First-principles data

LaRh3Si2 in P6/mmm by r²SCAN → mean ε2 over 800–2500 nm (interband only, no Drude term) 29
TiMn2AlC2 in P63/mmc by r²SCAN → mean ε2 over 800–2500 nm (interband only, no Drude term) 25
Ti4AuSnN2 in P-6m2 by r²SCAN → mean ε2 over 800–2500 nm (interband only, no Drude term) 47
Ti3Fe2Ru in P4/mmm by r²SCAN → mean ε2 over 800–2500 nm (interband only, no Drude term) 30
NbCuSi2 in P4/nmm by r²SCAN → mean ε2 over 800–2500 nm (interband only, no Drude term) 21
ScZrPSe in R3m by r²SCAN → mean ε2 over 800–2500 nm (interband only, no Drude term) 33
BaNbRhAs2 in I-4m2 by r²SCAN → mean ε2 over 800–2500 nm (interband only, no Drude term) 14
BaCu2Ge2 in I4/mmm by r²SCAN → mean ε2 over 800–2500 nm (interband only, no Drude term) 12
TiVN in P21/c by r²SCAN → mean ε2 over 800–2500 nm (interband only, no Drude term) 42
TiMnRh2 in P4/mmm by r²SCAN → mean ε2 over 800–2500 nm (interband only, no Drude term) 40
LaCuAsP in Imm2 by r²SCAN → mean ε2 over 800–2500 nm (interband only, no Drude term) 10
Sc2HfAl9 in P4/mmm by r²SCAN → mean ε2 over 800–2500 nm (interband only, no Drude term) 24
Mg2CoSi2 in C2/m by r²SCAN → mean ε2 over 800–2500 nm (interband only, no Drude term) 29
Mo3Cr5 in Cmmm by r²SCAN → mean ε2 over 800–2500 nm (interband only, no Drude term) 25
La2Sb2TeS in P4mm by r²SCAN+rVV10 → mean ε2 over 800–2500 nm (interband only, no Drude term) 6.6
RhPt2Au in P4/mmm by r²SCAN → mean ε2 over 800–2500 nm (interband only, no Drude term) 63
NiCu2 in Cmcm by r²SCAN → mean ε2 over 800–2500 nm (interband only, no Drude term) 42
ScRhIrSi2 in I-4m2 by r²SCAN → mean ε2 over 800–2500 nm (interband only, no Drude term) 26
Au9Sn in C2/m by r²SCAN → mean ε2 over 800–2500 nm (interband only, no Drude term) 40
TmNiB4 in Pbam by r²SCAN → mean ε2 over 800–2500 nm (interband only, no Drude term) 27
Ru2In2Ga in P4/mbm by r²SCAN → mean ε2 over 800–2500 nm (interband only, no Drude term) 17
NbVNi6 in Pmm2 by r²SCAN → mean ε2 over 800–2500 nm (interband only, no Drude term) 42
Ir5Ga in Cmmm by r²SCAN → mean ε2 over 800–2500 nm (interband only, no Drude term) 68
SrPt6Au6 in Immm by r²SCAN → mean ε2 over 800–2500 nm (interband only, no Drude term) 43